compound  space group  case  theory  remark  result
tetragonal Y2CoZnC  P4/mmm, No. 123  -  optB88-vdW  -  mean atomic volume 17.9 Å³/atom
orthorhombic Ti6AlC4  Cmcm, No. 63  -  r2SCAN  -  interband ε2 at 3 eV 15; interband ε2 at 5 eV 10
HfZrO4 (hafnium zirconate)  Pc, No. 7  Si atom occupying a Hf lattice site adjacent to an Al atom occupying a Zr lattice site (Si_Hf–Al_Zr), compositionally ordered alloy  HSE06  some electrons of Al_Zr–Si_Hf(-3) may be the host's own; some electrons of Si_Hf(-2) may be the host's own  pair binding energy (n-type limit, EF = Ec, energy released on pairing) -0.05 eV
orthorhombic Al2SnO4  Ama2, No. 40  -  r2SCAN  signs depend on the cell's orientation  Pockels coefficient r51 3.86 pm/V; Pockels coefficient r13 2.69 pm/V; Pockels coefficient r23 2.40 pm/V; Pockels coefficient r42 1.16 pm/V; Pockels coefficient r33 0.63 pm/V